Compound & Space group & Case & Functional & LDA decomposition energy (compound minus competing-phase mixture) [meV atom⁻¹] \\
\hline
cubic Fr$_2$NaInCl$_6$ & Fm-3m, No. 225 & compare: mixture & LDA against the same mixture relaxed again & -25 \\
Zr4Ir & I4/m & compare: mixture & LDA against the same mixture relaxed again & 14 \\